Calculated properties

Calculations on trigonal InGeO3 in P-31m, No. 162 with DFT (r2SCAN) yield a density of 5.32 g/cm³, an energy above competing phases of 19 meV/atom and a cohesive energy of 4.69 eV/atom.
With DFT (r2SCAN), we obtain for cubic Ta4AlTe8 in F-43m, No. 216 a density of 8.36 g/cm³, an energy above competing phases of 23 meV/atom, a cohesive energy of 4.55 eV/atom and a states at Fermi level of 0.59 per eV per atom.
With DFT (r2SCAN), we obtain for hexagonal RhMnAs in P-62m, No. 189 a density of 8.58 g/cm³, an energy above competing phases of -19 meV/atom, a cohesive energy of 4.36 eV/atom and a states at Fermi level of 0.54 per eV per atom.
With DFT (r2SCAN), we obtain for Zr4AlC2 in Cmcm a density of 5.89 g/cm³, an energy above competing phases of 62 meV/atom, a cohesive energy of 6.67 eV/atom and a states at Fermi level of 0.45 per eV per atom.
With DFT (r2SCAN), we obtain for a-Co79Hf16Ta5 (at.%) (remark: a learned potential made the glass) a density of 11.0 g/cm³.
Calculations on cubic NbMn2Si in Fm-3m, No. 225 with DFT (r2SCAN) yield a density of 6.83 g/cm³, an energy above competing phases of 232 meV/atom and a cohesive energy of 4.61 eV/atom.
With DFT (r2SCAN), we obtain for monoclinic GaAgSeSO8 in C2/m, No. 12 (C2/m ordering, 0% unlike pairs) a density of 4.503 g/cm³, a mean distance to the nearest neighbour of 1.661 Å, a lattice constant a of 16.30 Å, a lattice constant b of 5.284 Å, a lattice constant c of 8.040 Å and a β of the conventional cell of 117.5 °.
With DFT (PBEsol), we obtain for cubic CoRe3 in Pm-3n, No. 223 a density of 18.93 g/cm³, an energy above competing phases of 183 meV/atom and a states at Fermi level of 0.62 per eV per atom.
With r2SCAN+rVV10, we obtain for tetragonal RuSrGe in P4/nmm, No. 129 a density of 6.36 g/cm³, an energy above competing phases of 2 meV/atom, a cohesive energy of 4.75 eV/atom and a states at Fermi level of 0.24 per eV per atom.
In experiments on Ta2Se3 (P21/m), the density is 10.04 g/cm³ (Mo2S3 type, X-ray density, X-ray diffraction). With DFT (r2SCAN), we obtain for monoclinic Ta2Se3 in P2_1/m, No. 11 a density of 9.77 g/cm³, an energy above competing phases of 19 meV/atom, a cohesive energy of 5.55 eV/atom and a states at Fermi level of 0.38 per eV per atom.
Calculations on cubic Al2IrLi in Fm-3m, No. 225 with DFT (r2SCAN) yield a density of 7.79 g/cm³, an energy above competing phases of -29 meV/atom, a cohesive energy of 4.75 eV/atom and a states at Fermi level of 0.37 per eV per atom.
With r2SCAN+rVV10, we obtain for monoclinic CdCaSi2P4 in C2, No. 5 a density of 3.26 g/cm³ and a cohesive energy of 3.90 eV/atom.
With r2SCAN+rVV10, we obtain for tetragonal In4AsP3 in I-42m, No. 121 a density of 4.99 g/cm³, an energy above competing phases of 3 meV/atom and a cohesive energy of 3.39 eV/atom.
With DFT (r2SCAN), we obtain for tetragonal InV2Ta in P4_2/mmc, No. 131 a density of 9.58 g/cm³, an energy above competing phases of 183 meV/atom, a cohesive energy of 4.86 eV/atom and a states at Fermi level of 0.45 per eV per atom.
Calculations on CePtCuGe2 in P4/nmm with r2SCAN+rVV10 yield a density of 9.90 g/cm³, an energy above competing phases of 0 meV/atom, a cohesive energy of 5.32 eV/atom and a states at Fermi level of 0.45 per eV per atom.
With r2SCAN+rVV10, we obtain for GeTa2O6 in C2/c a density of 7.87 g/cm³, an energy above competing phases of 25 meV/atom and a cohesive energy of 6.93 eV/atom.
Calculations on tetragonal In2Ba3O5Cl2 in I4/mmm, No. 139 with r2SCAN+rVV10 yield a density of 5.88 g/cm³, an energy above competing phases of -8 meV/atom and a cohesive energy of 4.98 eV/atom.
Calculations on orthorhombic Au3Ag3Mg2 in Immm, No. 71 with DFT (r2SCAN) (remark: elastically unstable) yield a density of 11.4 g/cm³.
With r2SCAN+rVV10, we obtain for Y8HfN8F2 in R-3m a density of 6.50 g/cm³, an energy above competing phases of 22 meV/atom, a cohesive energy of 6.64 eV/atom and a states at Fermi level of 0.15 per eV per atom.
With r2SCAN+rVV10, we obtain for non-crystalline Ta2O5–TiO2–Nb2O5 (43 mol% Ta2O5, 51.9 mol% TiO2, 5.2 mol% Nb2O5) (remark: a learned potential made the glass) a density of 6.410 g/cm³, a Young's modulus of 99.529 GPa, a mean coordination of the cations of 5.603, a mean bond length of 1.950 Å and a formation energy of -3.098 eV/atom.
With DFT (r2SCAN), we obtain for tetragonal CdPd2Pt in P4/mmm, No. 123 a density of 13.49 g/cm³, a mean distance to the nearest neighbour of 2.806 Å, a lattice constant a of 4.074 Å, a lattice constant c of 3.858 Å and a mean distance from the Cd site to its 12 nearest neighbours of 2.831 Å.
With a learned potential, we obtain for non-crystalline Ge11.5Sb24Se23.2S41.3 (at.%) a density of 3.955 g/cm³ and a number density of 34.44 atoms/nm³.
Calculations on Sc3AsTe in P21/m with r2SCAN+rVV10 yield a density of 4.99 g/cm³, an energy above competing phases of 64 meV/atom, a cohesive energy of 4.83 eV/atom and a states at Fermi level of 0.54 per eV per atom.
With DFT (r2SCAN), we obtain for TaMo7 in P4/mmm a density of 11.13 g/cm³, an energy above competing phases of 4 meV/atom, a cohesive energy of 5.97 eV/atom and a states at Fermi level of 0.43 per eV per atom.
Experiment gives Y3Al5O12 (Ia-3d) a density of 4.55 g/cm³ (garnet, specific gravity). With DFT (r2SCAN), we obtain for YAG (Y3Al5O12) in Ia-3d a density of 4.55 g/cm³, an energy above competing phases of -21 meV/atom and a cohesive energy of 6.80 eV/atom.
Calculations on triclinic WTiO5 in P-1, No. 2 with r2SCAN+rVV10 yield a density of 5.74 g/cm³, an energy above competing phases of 51 meV/atom and a cohesive energy of 6.67 eV/atom.
Calculations on monoclinic AlGa2PSe3 in Cm, No. 8 with hybrid DFT (HSE06) yield a density of 4.356 g/cm³, a mean distance to the nearest neighbour of 2.364 Å, a lattice constant a of 12.89 Å, a lattice constant b of 3.844 Å, a lattice constant c of 6.764 Å and a β of the conventional cell of 98.80 °.
Calculations on SrPdSn3 in I4mm with r2SCAN+rVV10 yield a density of 7.04 g/cm³, an energy above competing phases of -22 meV/atom, a cohesive energy of 3.98 eV/atom and a states at Fermi level of 0.36 per eV per atom.
With DFT (r2SCAN), we obtain for monoclinic Al3CuLi2Ge6N12 in Pc, No. 7 a density of 4.88 g/cm³, an energy above competing phases of 21 meV/atom and a cohesive energy of 4.76 eV/atom.
With DFT (r2SCAN), we obtain for orthorhombic Au2Ca in Imma, No. 74 a density of 10.75 g/cm³, an energy above competing phases of -26 meV/atom, a cohesive energy of 3.74 eV/atom and a states at Fermi level of 0.30 per eV per atom.
Calculations on tetragonal Np3Si in I4/mmm, No. 139 with DFT (r2SCAN) yield a density of 14.48 g/cm³, an energy above competing phases of 68 meV/atom, a cohesive energy of 4.69 eV/atom and a states at Fermi level of 1.41 per eV per atom.
Calculations on tetragonal PtPd2LaB in P4mm, No. 99 with DFT (r2SCAN) yield a density of 11.05 g/cm³, an energy above competing phases of 8 meV/atom, a cohesive energy of 5.61 eV/atom and a states at Fermi level of 0.17 per eV per atom.